{"formula": "HfPd2Ga2", "sg": "Pmmn", "xc": "r2SCAN", "distance to the convex hull [meV per atom]": 103, "energy of cohesion [eV/atom]": 4.66, "total DOS at the Fermi energy [per eV per atom]": 0.42, "unenhanced Sommerfeld coefficient γ [mJ/(mol K²)]": 4.95, "mass per unit volume [g/cm^3]": 10.85, "E_form (SOC) [eV/atom]": -0.607}
{"formula": "RhTe", "sg": "P63/mmc", "xc": "r2SCAN", "distance to the convex hull [meV per atom]": 54, "energy of cohesion [eV/atom]": 4.20, "total DOS at the Fermi energy [per eV per atom]": 0.58, "unenhanced Sommerfeld coefficient γ [mJ/(mol K²)]": 2.74, "mass per unit volume [g/cm^3]": 9.58, "E_form (SOC) [eV/atom]": -0.331}
{"formula": "hexagonal Ga1 In1 O7 Zn4", "sg": "No. 194", "xc": "r2SCAN", "B(300 K) [GPa]": 159, "heat capacity Cp at 300 K [J/(mol K)]": 259, "gravimetric heat capacity (T = 300 K) [J/(g K)]": 0.463}
{"formula": "rhombohedral Co2 Ni2 Pd1", "sg": "No. 166", "xc": "PBEsol+DMFT", "γel [mJ/(mol K²)]": 88.55}
{"formula": "monoclinic Ir2 La1 Mg3", "sg": "No. 12", "xc": "r2SCAN", "distance to the convex hull [meV per atom]": 62, "energy of cohesion [eV/atom]": 4.34, "total DOS at the Fermi energy [per eV per atom]": 0.37, "unenhanced Sommerfeld coefficient γ [mJ/(mol K²)]": 5.28, "mass per unit volume [g/cm^3]": 7.95, "E_form (SOC) [eV/atom]": -0.433}
{"formula": "orthorhombic Nb1 Pt1 Si1(010) surface", "sg": "No. 62", "case": "7.6 Å thick", "xc": "PBEsol+DMFT", "γel [mJ/(mol K²)]": 7.740}
{"formula": "monoclinic Au11 Ca1 Ge1", "sg": "No. 12", "xc": "r2SCAN", "distance to the convex hull [meV per atom]": 53, "energy of cohesion [eV/atom]": 3.51, "total DOS at the Fermi energy [per eV per atom]": 0.29, "unenhanced Sommerfeld coefficient γ [mJ/(mol K²)]": 9.0, "mass per unit volume [g/cm^3]": 15.3, "E_form (SOC) [eV/atom]": -0.158}
{"formula": "tetragonal Co4 Ge4 La1", "sg": "No. 87", "xc": "r2SCAN", "distance to the convex hull [meV per atom]": 83, "energy of cohesion [eV/atom]": 4.52, "total DOS at the Fermi energy [per eV per atom]": 0.55, "unenhanced Sommerfeld coefficient γ [mJ/(mol K²)]": 11.70, "mass per unit volume [g/cm^3]": 7.87}
{"formula": "Mg2HgTe3", "sg": "Cc", "xc": "r2SCAN, harmonic", "ratio of the frequencies just above and just below the lowest phonon gap in r2SCAN (1 for a gapless spectrum)": 1.77, "r2SCAN zero-point vibrational energy [meV per atom]": 24.7, "vibrational contribution to the entropy at 298 K using the r²SCAN functional [J/(mol K)]": 259.8}
{"formula": "tetragonal Mg12 Sc1 Y3", "sg": "No. 123", "xc": "r2SCAN", "distance to the convex hull [meV per atom]": 25, "energy of cohesion [eV/atom]": 2.37, "total DOS at the Fermi energy [per eV per atom]": 0.82, "unenhanced Sommerfeld coefficient γ [mJ/(mol K²)]": 30.9, "mass per unit volume [g/cm^3]": 2.53}
{"formula": "tetragonal Co4 Ni1 Ru5", "sg": "No. 83", "xc": "PBEsol+DMFT", "γel [mJ/(mol K²)]": 59.30}
{"formula": "tetragonal Ga1 Si2 Y5", "sg": "No. 140", "xc": "r2SCAN", "distance to the convex hull [meV per atom]": 23, "energy of cohesion [eV/atom]": 4.80, "total DOS at the Fermi energy [per eV per atom]": 0.53, "unenhanced Sommerfeld coefficient γ [mJ/(mol K²)]": 9.92, "mass per unit volume [g/cm^3]": 4.75}